DFT results

crystal; space group; system; method; remark; result
Ag3SnTe4; I-42m; -; PBEsol with spin–orbit coupling; -; phonon energy ħω below which 50% of the resistivity ρ(77 K) arises 4.2 meV
CaAgRhF6; P42nm; -; DFT (r2SCAN); -; "largest electro-optic tensor element rij 6.40 pm/V; maximum n³r 31.1 pm/V; largest electro-optic n³r normalised to the permittivity along the field 5.27 pm/V"
Pt5ZnGe; P4/mmm; -; DFT (r2SCAN); -; N(EF) including spin-orbit coupling 0.63 per eV per atom
CaAg2; Imma; -1.5% biaxial strain parallel to (010); MACE-MPA-0 (machine-learned potential); -; lowest q = 0 optical phonon frequency ν_opt (minus sign if imaginary) 44.76 cm⁻¹
C12H16Br2N2Na2O7S2; C2; holes; HSE06 with spin–orbit coupling; The holes are so heavy that they may hop rather than move in bands, which the calculation assumes; "S (600 K, doping 1e+18 cm⁻³) 782 μV K⁻¹; S (600 K, doping 1e+19 cm⁻³) 584 μV K⁻¹; S (600 K, doping 1e+20 cm⁻³) 384 μV K⁻¹; S (600 K, doping 1e+21 cm⁻³) 176 μV K⁻¹"
Ag3SF; R3; holes; r2SCAN with spin–orbit coupling; The undoped crystal's own electrons and holes change the coefficient by 10 μV/K or more up to 10¹⁸ per cm³ at 600 K and up to 10¹⁹ at 900 K, and the second set's often at heavier doping and lower temperature too. Those values, of which some even have their sign reversed, hang on the gap, and on giving electrons and holes the same relaxation time. r2SCAN usually makes a gap too narrow. HSE06 gives these bands a gap of 1.43 eV; "S (600 K, doping 1e+18 cm⁻³) 642 μV K⁻¹; S (600 K, doping 1e+19 cm⁻³) 531 μV K⁻¹; S (600 K, doping 1e+20 cm⁻³) 335 μV K⁻¹; S (600 K, doping 1e+21 cm⁻³) 155 μV K⁻¹"
C18H16S2; P-1; -; r2SCAN+rVV10; -; "effective mass mn* for electrons 2° away from the a axis 3.0 mₑ; effective mass of electrons at an angle of 9° to the crystallographic c axis 4.5 mₑ; effective electron mass at 9° to the b* axis 7.3 mₑ"
Zr2VCrAs2; Pmc21; -; DFT (r2SCAN); -; "density ρ 7.16 g cm⁻³; decomposition energy ΔEd (compound minus competing phases) 63 meV/atom; cohesive energy per atom 5.08 eV per atom; density of states at the Fermi level 0.28 per eV per atom"
CoCuAl4; R-3m; -; MS0; -; mean atomic volume 15.2 Å³ per atom
zincblende cadmium selenide; -; holes; HSE06 with spin–orbit coupling; -; maximum PF/τ at 600 K with a Seebeck coefficient of at least 100 μV/K in magnitude 22 ×10¹⁰ W/(m K² s)
La4As3O4; Amm2; -; DFT (r2SCAN); -; "orbital-resolved DOS at EF for La 5d (eV⁻¹ per La atom) 0.034; orbital-resolved DOS at EF for La 4f (eV⁻¹ per La atom) 0.010; orbital-resolved DOS at EF for As 4s (eV⁻¹ per As atom) 0.002; orbital-resolved DOS at EF for As 4p (eV⁻¹ per As atom) 0.19; orbital-resolved DOS at EF for O 2p (eV⁻¹ per O atom) 0.007"
Na2Cu2Si4O11·2H2O; P-1; -; r2SCAN+rVV10; -; "density ρ 3.09 g cm⁻³; decomposition energy ΔEd (compound minus competing phases) 17 meV/atom; cohesive energy per atom 5.15 eV per atom"
Rb3PtP2; C2/c; -; r2SCAN+rVV10; -; "interband contribution to ε2 at 0.5 eV 0.85; interband contribution to ε2 at 0.75 eV 0.18; interband contribution to ε2 at 1 eV 0.52; interband contribution to ε2 at 1.25 eV 1.2; interband contribution to ε2 at 1.5 eV 3.6; interband contribution to ε2 at 2 eV 4.9"
Zr10ZnCdPb6; P-31m; -; PET-MAD-S 1.6 (machine-learned potential); -; "isotropic shear modulus μ (Hill approximation) 55.85 GPa; polycrystalline Young's modulus (Hill) 139.0 GPa; highest zone-center phonon frequency of the computed cell 210.5 cm⁻¹; enthalpy of mixing ΔH_mix from the P63/mcm end members Zr5CdPb3 and Zr5ZnPb3 3.084 meV/atom; isotropic Poisson ratio (VRH) 0.245; longitudinal acoustic velocity (polycrystalline average) 4.152 km s⁻¹"
Cs3Ce2ScS6; C2/m; -; r2SCAN+rVV10; -; Ce local moment 0.99 μB
LaZr2Ir2; I4/mmm; -; MS2; -; mean atomic volume 22.4 Å³ per atom